We ran DFT (PBE) on SmMn4Co8 (I4/mmm) and found that its cell volume V (26 atoms) is 320.1 Å³ and its volume per atom is 12.31 Å³.

We ran r2SCAN meta-GGA on Au2InSn (P-6m2) and found that its cell volume V (Z = 1) is 89.97 Å³.

When MgCo2O3 (C2/m) is calculated with r²SCAN+U, the cell volume V (12 atoms) is 115.4 Å³.

We ran MACE-MPA-0 (machine-learned potential) on BiTeS2O (P4/nmm) and found that its cell volume V (Z = 2) is 218.6 Å³.